First-principles data

Li2HgSiTe4 [I-42m], temperature: 300 by r2SCAN+rVV10 → r2SCAN BTE lattice thermal conductivity along c at room temperature 1.08 W/(m·K)